DFT results

| crystal | space group | case | theory | softest optical mode frequency at q = 0 (negative if unstable) [cm⁻¹] |
|---|---|---|---|---|
| AgLi4NBr2 | #166 | with the lattice vectors of NaLi4NBr2 | r2SCAN | 52.15 |
| NbRu2Al | #225 | +1% equibiaxial strain in (001) | rev-vdW-DF2 | 194.0 |